Computed values

Within PBEsol0, BiCuO2 [No. 12] is found to have a cell volume (16 atoms) of 269.6 Å³.

Within DFT (PBE), CoTi [No. 187] is found to have a cell volume (2 atoms) of 27.20 Å³.

Within OFR2, tungsten diselenide (WSe2) [No. 136] is found to have a cell volume of 126.5 Å³ and a number of atoms in the cell of 6.

t-selenium was studied in DFT (r2SCAN), where its cell volume equals 87.44 Å³ and its number of atoms in the cell equals 3.

Within DFT (r2SCAN), TbPd3Au4 [P4222] is found to have a cell volume (16 atoms) of 277.9 Å³.

Sn4GaInK2 [No. 19] was studied in r2SCAN+rVV10, where its cell volume (32 atoms) equals 961.6 Å³.

Within BLYP, palladium (Pd) [No. 225] is found to have a cell volume of 65.13 Å³ and a number of atoms in the cell of 4.

Within DFT (r2SCAN), Ru2SrKO8 [No. 12] is found to have a cell volume of 406.3 Å³ and a number of formula units Z of 2.

Within DFT (r2SCAN), Pd4RuY5 [No. 123] is found to have a cell volume of 210.0 Å³ and a number of formula units Z of 1.

Within DFT (PBEsol), Y2N3 [No. 164] is found to have a cell volume of 69.58 Å³ and a number of formula units Z of 1.

Mg2Ni3W [No. 123] was studied in DFT (LDA), where its cell volume (6 atoms) equals 77.36 Å³.

Co2Ge [Pnma] was studied in DFT (PBEsol), where its cell volume equals 133.0 Å³ and its number of formula units Z equals 4.

NiTaHfSi3 [No. 38] was studied in vdW-DF3-opt2, where its cell volume equals 182.6 Å³ and its number of atoms in the cell equals 12.

HfSiS [No. 129] was studied in DFT (PBE), where its cell volume (6 atoms) equals 100.6 Å³.

Within HSE06+D3, CO2 [Pnma] is found to have a cell volume of 183.9 Å³, a number of atoms in the cell of 12 and a volume per atom of 15.32 Å³.

Within r2SCAN+rVV10, AlS [R3m] is found to have a cell volume (hexagonal axes) of 261.8 Å³ and a number of formula units Z of 6.